DFT results

1. zinc-blende BeTe: r²SCAN highest zone-center phonon frequency of the computed cell 537.2 cm⁻¹
2. wurtzite ZnS, sulfur self-interstitial (Sᵢ), in the growth environment that most promotes this defect: r2SCAN with HSE06 band edges formation energy ΔE_f with the Fermi level at the center of the bandgap 2.24 eV
3. MoI₃ (space group P6₃/mcm, No. 193), temp. 300 K: r2SCAN+U+rVV10 κ_ph ∥ a 0.59 W/m-K, lattice thermal conductivity along the b axis 0.59 W/m-K, κ_ph ∥ c 7.0 W/m-K
4. MoPd₇ (space group I4/mmm, No. 139): r²SCAN V/N 14.9 Å^3/atom
5. Ru₃Al₅ (space group Cmm2, No. 35): GGA-PBEsol (remark: doubtful: it relaxed to a cell whose proportions differ from the given one's by over 8%; without LO-TO splitting) ω_max(Γ) 402 cm⁻¹
6. Y₂O₂(SeO₄) (space group I4₁/acd, No. 142): r²SCAN α_e 2.67, electron polaron binding energy 160 meV, polaron mass for electrons 1.4 m₀, ⟨ħω_LO⟩ 58 meV
7. MnSeO3 (space group Pnma): r2SCAN+U ΔE_hull 10 meV/atom, density 4.87 g/cm3
8. ordered In₄.₅Ga₀.₅Sn (space group P4/mmm, No. 123), neutral gallium on the indium site (GaIn) (site 3 of 4), 24-atom supercell: r²SCAN DOS within ~0.4 eV of E_F 0.462 states/eV per atom